Calculated properties

TiNiGe half-Heusler (pressurized to 6 GPa) was studied in PBE0 (remark: doubtful: the run may have ended in a false, metastable or unconverged electronic or spin state), where its computed band gap equals 1.50 eV. Within r2SCAN meta-GGA, Mo2 Re1 Si6 (I4/mmm) is found to have a computed band gap of 0.00 eV. B2 Bi1 Lu1 O6 (P-1) was studied in HSE06 hybrid DFT, where its computed band gap equals 5.57 eV. Hf1 O6 Pb2 Ti1 (P4/mmm) was studied in HSE03, where its computed band gap equals 2.61 eV. Within G0W0 with spin-orbit coupling, Mg2TiGeO6 (R3) is found to have a computed band gap of 5.86 eV. Na5LiSb2 (Pmmn) was studied in DD-RSH-CAM with spin-orbit coupling, where its computed band gap equals 1.28 eV. A two-dimensional structure of Al2 S4 Zn1 (two monolayers stacked with a 180° twist, sulfur above sulfur) was studied in HSE06 hybrid DFT, where its computed band gap equals 0.00 eV. Within HSE06 hybrid DFT, Cl5 Cu1 Li4 (Cmmm) is found to have a computed band gap of 3.08 eV. B1 Ga1 O4 Sn1 (Pnma) was studied in HSE06 hybrid DFT, where its computed band gap equals 3.86 eV. Au1 Cl3 I1 Rb2 (Cmmm) was studied in HSE06 hybrid DFT, where its computed band gap equals 0.91 eV. As1 Na1 (P21/c) was studied in HSE06 hybrid DFT, where its computed band gap equals 1.19 eV. NaPr2OsO6 (P21/c) was studied in HSE06 hybrid DFT (remark: 4f levels left out), where its computed band gap equals 2.67 eV. Within DFT (PBE), C2 Nb1 Ta1 (P-3m1) is found to have a computed band gap of 0.00 eV. Within HSE06 hybrid DFT, Fe1 O4 Ta1 (P21/c) is found to have a computed band gap of 3.58 eV. Ag3 Cs2 P2 Rb1 (R-3m) was studied in HSE06 hybrid DFT, where its computed band gap equals 2.12 eV. Within HSE06 hybrid DFT, Be1 P2 Si1 (P-4m2) is found to have a computed band gap of 1.67 eV. Within G0W0 with spin-orbit coupling, Cs2AuF (Cmcm) is found to have a computed band gap of 3.92 eV. Within DFT (PBE), P2 Sn1 Zn1 (I-42d) (with the lattice vectors of ZnSnAs2) (remark: doubtful: the gap is so narrow that the bands may be crossed or inverted) is found to have a computed band gap of 0.12 eV. In the lab, unstrained P2 Sn1 Zn1 (I-42d) shows a band gap of 1.66 eV. K2ReCl6 (P21/c) was studied in r2SCAN meta-GGA, where its computed band gap equals 1.84 eV. Li1 Lu1 S2 (R-3m) was studied in HSE06 hybrid DFT, where its computed band gap equals 2.97 eV. Ge1 Si1 Sn2 Te8 (Pmmm) was studied in HSE06 hybrid DFT, where its computed band gap equals 0.00 eV. Within DFT (PBEsol), RuCuAl (I4mm) is found to have a computed band gap of 0.00 eV. Within HSE06 hybrid DFT, Ac2 O3 (P-3m1) is found to have a computed band gap of 4.95 eV. Within GW (G0W0 from LDA), Hf1 S1 Se1 (P3m1) is found to have a computed band gap of 1.13 eV.